Calculated properties

[a learned potential, quasi-harmonic to first order, on a structure that the potential relaxed and DFT didn't] ZnCd2Rh5B2 (P4/mbm): coefficient of linear thermal expansion parallel to c at 300 K (machine learning force field) = 8.8 ppm/°C
[a learned potential, quasi-harmonic to first order, on a structure that the potential relaxed and DFT didn't] Nb5Ga4 (P63/mcm): coefficient of linear thermal expansion parallel to c at 300 K (machine learning force field) = 7.5 ppm/°C
[a learned potential, quasi-harmonic to first order, on a structure that the potential relaxed and DFT didn't] PdGe3P4 (I-42m): coefficient of linear thermal expansion parallel to c at 300 K (machine learning force field) = 5.1 ppm/°C
[a learned potential, quasi-harmonic to first order, on a structure that the potential relaxed and DFT didn't] Rh3Ce4 (I-43d): coefficient of linear thermal expansion parallel to c at 300 K (machine learning force field) = 9.2 ppm/°C
[a learned potential, quasi-harmonic to first order, on a structure that the potential relaxed and DFT didn't] YPdSi (Pnma): coefficient of linear thermal expansion parallel to c at 300 K (machine learning force field) = 9.9 ppm/°C
[PET-OMAD, quasi-harmonic to first order, on a structure that the potential relaxed and DFT didn't] YRhP (P63/mmc): coefficient of linear thermal expansion parallel to c at 300 K (machine learning force field) = 6.9 ppm/°C
[a learned potential, quasi-harmonic to first order, on a structure that the potential relaxed and DFT didn't] Au2MgPr (P6_3/mmc): coefficient of linear thermal expansion parallel to c at 300 K (machine learning force field) = 10.8 ppm/°C
[a learned potential, quasi-harmonic to first order, on a structure that the potential relaxed and DFT didn't] Zr5Os3N (P63/mcm): coefficient of linear thermal expansion parallel to c at 300 K (machine learning force field) = 6.9 ppm/°C